Computed values

Formula & Functional & Remark & Allen–Feldman thermal conductivity κ$_{AF}$ at T = 100 K [W/m·K] & Allen–Feldman thermal conductivity κ$_{AF}$ at T = 150 K [W/m·K] & Allen–Feldman thermal conductivity κ$_{AF}$ at T = 200 K [W/m·K] & Allen–Feldman thermal conductivity κ$_{AF}$ at T = 250 K [W/m·K] & Allen–Feldman thermal conductivity κ$_{AF}$ at T = 400 K [W/m·K] & Allen–Feldman thermal conductivity κ$_{AF}$ at T = 500 K [W/m·K] \\
\hline
amorphous Ge37Sn13Te29Se21 & r²SCAN+rVV10 & a learned potential made the glass; this method failed its lab check; its conductivities tend to be low & 0.158 & 0.166 & 0.170 & 0.171 & 0.173 & 0.173 \\